EV93 predicts that Cd2 Cs2 Sn1 Te4 (space group C2/m) (remark: doubtful) has an electron effective mass of 0.36 electron masses.
MGGAC gives Lu2Hf2O7 (space group C2/m) an electron effective mass of 0.47 electron masses.
r2SCAN meta-GGA gives Ba4Ca2SnGeTe8 (space group C2/m) (+4.5% shear strain between [001] and [010]) (remark: doubtful) an electron effective mass of 0.42 electron masses.
r2SCAN meta-GGA predicts that CaCrPa2O8 (space group Cmmm) has an electron effective mass of 5.70 electron masses.
TASK predicts that Br1 Hf1 I5 K2 (space group I4mm) (remark: doubtful) has an electron effective mass of 1.28 electron masses.
r²SCAN+rVV10 gives Zr4Fe2Pd2Bi3Sb (space group C2) an electron effective mass of 0.89 electron masses.
r2SCAN meta-GGA predicts that calcium bismuth tantalate (space group C2/m) has an electron effective mass of 0.48 electron masses.
rVV10 predicts that C$_{2}$H$_{8}$FN$_{4}$O$_{4}$P (space group Cc) (-1.5% [001] uniaxial strain, lateral dimensions fixed) (remark: doubtful) has an electron effective mass of 3.38 electron masses.
r²SCAN+U gives Ga1 Mg1 Mn1 O4 (space group P4$_{1}$22) an electron effective mass of 4.70 electron masses.
r²SCAN+rVV10 predicts that Br2 I2 Np1 (space group P2/m) has an electron effective mass of 20.00 electron masses.
r²SCAN+U+rVV10 gives Cl6 Cs1 In1 Ni1 (space group P312) an electron effective mass of 34.00 electron masses.
r²SCAN+rVV10 predicts that C1 N4 Si2 (space group Aea2) (+1% [010] uniaxial strain, lateral dimensions fixed) (remark: doubtful: the result may have an error that comes from the set-up or the analysis) has an electron effective mass of 0.97 electron masses.